{"compound": "orthorhombic CsSr2PuO5", "space_group": "Immm, #71", "method": "r2SCAN+U", "formation energy [eV/atom]": -2.9}
{"compound": "monoclinic Ni4PdCu3", "space_group": "P2/c, #13", "method": "r²SCAN", "states at the Fermi level [per eV per atom]": 0.88}
{"compound": "tetragonal K2BaRhO4", "space_group": "I-4m2, #119", "method": "r²SCAN", "hole mass (in the ab plane) [m_e]": 4.7, "hole mass (along c) [m_e]": 5.8}
{"compound": "tetragonal Rb2ReBr2Cl4", "space_group": "I4/mmm, #139", "method": "r2SCAN+rVV10", "distance to the next valence band of its spin [eV]": 0.13}